DFT results

Sn3In5Au2Cu2 (#42) / HSE12s / unit cell volume: 1105 Å³ / number of formula units Z: 4 / volume per atom: 23.03 Å³
CuIn3As2Se2 (P-4m2) / DFT-PBEsol / unit cell volume (8 atoms): 209.4 Å³ / volume per atom: 26.18 Å³